{"compound": "K2HSeI", "space_group": "P2_1/m, monoclinic", "method": "GGA-PBEsol", "directionally averaged hole effective mass (harmonic mean) [m_e]": 1.321, "polycrystalline shear modulus in the Voigt-Reuss-Hill approximation [GPa]": 5.61, "isotropic Young's modulus in the Voigt–Reuss–Hill (VRH) scheme [GPa]": 14.65, "ω_max(Γ) of the simulation cell [cm^-1]": 2267, "Poisson's ratio (Hill)": 0.305, "isotropic aggregate V_P [km/s]": 2.600}
{"compound": "calcium nickel aluminum phosphide (Ca2Ni4AlP3)", "space_group": "P-4m2, tetragonal", "method": "r²SCAN", "Re ε_r at 633 nm wavelength": -2.1, "imaginary part of the dielectric constant at a wavelength of 633 nm": 11}
{"compound": "lead cadmium bromide (Pb2CdBr6)", "space_group": "P-31m, trigonal", "system": "ε = -1.5% along [11-20], all other strain components zero", "method": "LDA", "calculated band gap [eV]": 2.6}
{"compound": "rock-salt strontium oxide", "space_group": "Fm-3m, cubic", "system": "mobile electrons", "method": "PBEsol on HSE06 bands", "maximum phonon energy [meV]": 58}